Task: estimate the r²SCAN result for Al₂PtFe [Fm3̄m].
Answer: bare conduction-electron plasma energy Ep 2.80 eV, lowest-energy plasmon 21.40 eV, plasmonic quality factor −ε1/ε2 at 633 nm 0.16, αs (opaque sample) 42 %, T_lum (film thickness 10 nm) 24 % and average interband contribution to Im(ε) in the 800–2500 nm range 38

Task: estimate the r2SCAN+rVV10 result for VLiRb₂Se₄ [Fddd].
Answer: size of the Li NMR quadrupolar coupling CQ 0.049 MHz, highest zero-field quadrupole resonance frequency of the Li nuclei 0.025 MHz, main component Vzz of the EFG tensor at V -0.47 ×10²¹ V/m², asymmetry parameter of the electric field gradient at V 0.75, size of the V NMR quadrupolar coupling CQ 0.595 MHz and highest zero-field quadrupole resonance frequency of the V nuclei 0.120 MHz

Task: estimate the r²SCAN result for Pd2Au8Al [P-1].
Answer: length of lattice vector a 4.126 angstrom, lattice parameter b 6.419 angstrom and unit cell dimension c 7.523 angstrom

Q: What does AK13 give for Ga2TaSbO8 [Cmmm]?
A: The directional harmonic mean hole mass ⟨1/mh*⟩⁻¹ is 1.919 m0.

Task: estimate the r²SCAN result for Au₈As₇O₃₂P [C2].
Answer: net magnetization 0.00 μB/atom

Q: What does rev-vdW-DF2 give for HfPtVS6 [P-31m]?
A: The enthalpy of formation is -1.00 eV per atom.

Task: estimate the r2SCAN+rVV10 result for KSn2P2 [R-3m].
Answer: computed electronic band gap 0.00 eV

Task: estimate the HSE result for La8ZrTi7Sb8O48 [P312].
Answer: volume 13.7 Å³/atom

Task: estimate the r²SCAN result for AlRu₆Co [P4/mmm].
Answer: maximum atomic magnetic moment μ_max 1.80 μB, μ_0M_s 0.00 T, magnitude of the spin polarization at the Fermi level 0.00 % and energy advantage of parallel spin alignment over the best alternative arrangement -14 meV per magnetic atom

Task: estimate the r2SCAN+rVV10 result for GeSeF [C2/m].
Answer: valence-band hole effective mass at an angle of 4° to the reciprocal axis a* 0.44 m0, hole effective mass at 4° from the c axis 1.4 m0 and hole mass along the b-axis 2.2 m0

Q: What does PBE0 give for Ba on Hf's site next to N on O's site in monoclinic HfO2 [P21/c]?
A: The metastable ε(2+/+) − Ev is 2.41 eV.

Task: estimate the HSE result for Zr3Ru3Ge2Si [P-62m].
Answer: electronic density of states near the Fermi level (within about 0.4 eV) 0.334 states/eV per atom

Q: What does r2SCAN+rVV10 give for a-Si₁₇.₅Al₁₀.₂Hf₇.₄O₆₅ (remark: a learned potential made the glass; this method failed its lab check; its conductivities tend to be low)?
A: The κAF(600 K) is 0.916 W/mK.

Q: What does r²SCAN give for Pd₇Se₄ [P2₁2₁2] (at 300 K)?
A: The 50% thermal conductivity accumulation frequency is 37 cm⁻¹ and the 90% thermal conductivity accumulation frequency is 110 cm⁻¹.

Task: estimate the HSE06+D3(BJ) result for C₁₄H₁₂N₂O₄ [P1̄] (at 3 GPa).
Answer: computed direct band gap 3.386 eV

Task: estimate the r2SCAN+U result for Cr₄Ga₂O₉ [P3̄c1].
Answer: minimum Ga–O interatomic distance 1.94 angstrom and minimum Cr–O interatomic distance 1.96 angstrom